Computed values

| Crystal | Space group | Theory | Result |
|---|---|---|---|
| Zr3Co6AlIn2 | Immm | PBEsol+DMFT | γel 86.40 mJ/(mol K²) |
| Ba6Co2ON6 | R-3 | DFT-r2SCAN | energy above the convex hull 35 meV/atom; cohesive energy per atom 4.42 eV per atom; Fermi-level density of states 0.30 per eV per atom; bare linear specific-heat coefficient γb 10.6 mJ/(mol K²); crystal density 5.54 g/cm3 |
| MgIr4Zn2Ga | P4/mmm | DFT-r2SCAN | energy above the convex hull 43 meV/atom; cohesive energy per atom 4.84 eV per atom; Fermi-level density of states 0.38 per eV per atom; bare linear specific-heat coefficient γb 7.12 mJ/(mol K²); crystal density 14.91 g/cm3; formation enthalpy with spin-orbit coupling -0.316 eV per atom |
| BaSr2CaAg | P4/mmm | DFT-r2SCAN | energy above the convex hull 45 meV/atom; cohesive energy per atom 2.21 eV per atom; Fermi-level density of states 0.76 per eV per atom; bare linear specific-heat coefficient γb 9.00 mJ/(mol K²); crystal density 3.17 g/cm3 |
| antiperovskite Sr3SnO | Pm-3m | DFT-PBEsol | directionally averaged linear coefficient of thermal expansion (CTE) at 300 K 15.15 10⁻⁶/K; Grüneisen coefficient at a temperature of 300 K 1.501; constant-pressure heat capacity at 300 K 121.10 J/(mol K); S(298.15 K) 195.35 J/(mol K) |
| CrMnFe | I4mm | DFT-r2SCAN | energy above the convex hull 95 meV/atom; cohesive energy per atom 3.70 eV per atom; Fermi-level density of states 0.42 per eV per atom; bare linear specific-heat coefficient γb 2.97 mJ/(mol K²); crystal density 7.13 g/cm3 |
| MgPd2Sn | Fm-3m | DFT-r2SCAN | constant-volume heat capacity at 50 K 42.0 J/(mol K); constant-volume heat capacity at 100 K 72.4 J/(mol K); constant-volume heat capacity at 200 K 90.8 J/(mol K); constant-volume heat capacity at 298 K 95.6 J/(mol K); constant-volume heat capacity at 600 K 98.8 J/(mol K); constant-volume heat capacity at 1000 K 99.2 J/(mol K) |
| TlRhNpS3 | P21/m | r²SCAN+rVV10 | energy above the convex hull 133 meV/atom; cohesive energy per atom 4.79 eV per atom; Fermi-level density of states 0.41 per eV per atom; bare linear specific-heat coefficient γb 5.76 mJ/(mol K²); crystal density 7.15 g/cm3; formation enthalpy with spin-orbit coupling -1.033 eV per atom |